Formula  Space group  Theory  Computed direct gap E_g^dir [eV]  Computed SOC-corrected band gap [eV]
orthorhombic CsMgInF₆  #74  HSE06  7.03  6.94